[LAK] RbPSe₆ in Pca2₁: computed band gap = 2.17 eV
[HSEsol] Ba-Mg-Au-In compound BaMgAu₂In₂ in P3̄m1: computed band gap = 0.00 eV